Compound, Symmetry, Case, Theory, E_X (lowest bright state) [eV]
C5FeO5, C2/c, at a pressure of 1.5 GPa, HSE06+BSE, 2.569
CsRbNiH4, I-4m2, -, HSE06+BSE, 1.591
CsPdO6I, P312, -, HSE06+BSE, 2.257